compound  space group  case  functional  remark  result
Hf7C5Cl4  P3m1  -  r2SCAN  -  computed VBM–CBM gap 0.00 eV
AgScF4  P21/c  -  r²SCAN shifted to the HSE06 gap  -  refractive index in the long-wavelength limit 1.58; ion-clamped dielectric constant 2.49; n(589 nm) 1.59; optical birefringence (λ → ∞) 0.055; birefringence value (Δn) at λ = 589 nm 0.059; Abbe number (νd) 57
ZnSiPSb  Cc  -  TASK  -  computed lowest direct band-gap energy E_dir 1.492 eV
Ag1 Mg8 O32 P8 Sr3  P-1, no. 2  -  PBE0  -  computed minimum direct band gap 3.33 eV; volumetric mass density 3.10 g cm⁻³; ΔE vs. competing phases 30 meV per atom
Hf2MoRu5B2  P4/mbm  -  r2SCAN  -  computed VBM–CBM gap 0.00 eV
Ti0.53Ta0.3Al0.17O2.06 glass  -  -  r²SCAN+rVV10  a learned potential made the glass  optical relative permittivity ε_opt 4.66; static permittivity εs 21.6
Ta2Sn intermetallic  I4/mmm, no. 139  -  r2SCAN  -  DOS at EF 0.37 per eV per atom
Cu3TaTe2S2  Cmm2  -  r2SCAN  -  C44 20.9 GPa; C55 19.3 GPa; C66 29.1 GPa
LiNbPtCd  F-43m  -  PBEsol  -  softest optical mode frequency at q = 0 (negative if unstable) 166.1 cm-1; double refraction (ne − no) 0.000
BaTiO3(100) [P4mm]/AgInTe2(001) [I-42d]  -  -  r²SCAN+rVV10  -  interfacial work of separation 0.404 J m⁻²; shortest film–substrate distance 2.23 angstrom; interface dipole potential step ΔV -1.54 eV
Mo16AgAu intermetallic  C2/m, no. 12  -  PET-MAD-S 1.6 (machine-learned potential)  -  softest optical mode frequency at q = 0 (negative if unstable) 78.68 cm-1
α-iron tetraphosphide  -  -  r²SCAN shifted to the HSE06 gap  -  n (λ = 589 nm, E nearly ⊥ bc) 4.15; index of refraction at 589 nm for light polarized 7° from the c-axis 4.19; refractive index for 589 nm light polarised parallel to the b-axis 4.22
Al3B3Sb4As2  P3m1  -  PBEsol  -  average volume per atom 21.5 Å3/atom
Ge3MoO9  P1  (100) surface  r2SCAN  -  specific surface energy 0.50 J m⁻²
LaNi2Sn intermetallic  Pmma, no. 51  -  r2SCAN  -  average volume per atom 19.8 Å3/atom
Ag1 Rb2 S4 Sb1  P2_1/c, no. 14  -  r²SCAN+rVV10  -  Sb 5p electron count per atom (filled states) 2.5; S 3p electron count per atom (filled states) 4.9; occupied S 3p band centre relative to the VBM -1.96 eV